K3HgI3 (space group R-3, #148)
functional: r2SCAN+rVV10
Vzz at the K nucleus: -0.44 ×10²¹ V/m²
K quadrupolar asymmetry parameter ηQ: 0.50
size of the K NMR quadrupolar coupling CQ: 0.645 MHz
K NQR frequency ν_NQR (highest line): 0.336 MHz
Vzz at the I nucleus: -1.45 ×10²¹ V/m²
I quadrupolar asymmetry parameter ηQ: 0.38

Na3MoF7 (space group Cm, #8)
functional: r2SCAN+U
saturation magnetisation μ_0M_s: 0.16 T

CsYCdSe3 (space group Cmcm, #63), holes
functional: HSE06 with spin–orbit coupling
900 K Seebeck coefficient when doped to 1e+18 carriers per cubic centimeter: 665 μV/K
900 K Seebeck coefficient when doped to 1e+19 carriers per cubic centimeter: 467 μV/K
900 K Seebeck coefficient when doped to 1e+20 carriers per cubic centimeter: 274 μV/K
900 K Seebeck coefficient when doped to 1e+21 carriers per cubic centimeter: 108 μV/K

MgCd3Zn2S6 (space group P3m1, #156), -2% (11-20) biaxial strain
functional: PBEsol
calculated smallest direct gap: 1.379 eV

C4H9NO2Se (space group P-1, #2)
functional: evGW@r2SCAN
calculated band gap Eg: 7.64 eV

Rb5PaSe5 (space group C2/m, #12)
functional: r2SCAN+rVV10
me* (DOS): 28 m₀
NC (300 K): 3.7e+21 cm⁻³
energy separation to the next conduction band: 0.05 eV
effective mass of holes: 5.5 m₀
DOS effective mass m*_DOS (holes): 13 m₀
NV (300 K): 1.1e+21 cm⁻³

GaCrO3 (space group C2/c, #15)
functional: r2SCAN+U
average volume per atom: 10.5 Å^3/atom

Pd3SeS5 (space group P3m1, #156)
functional: r2SCAN+D3(BJ)
frequency of the lowest Γ-point optical mode (negative values denote imaginary frequencies): 38.86 cm-1